First-principles data

When Ba6N3HCl2 in P-3m1 is calculated with r²SCAN+rVV10, the Ba-projected ⟨ω_ph⟩ is 89 1/cm, the N-projected ⟨ω_ph⟩ is 236 1/cm, the H-projected ⟨ω_ph⟩ is 582 1/cm and the Cl-projected ⟨ω_ph⟩ is 130 1/cm.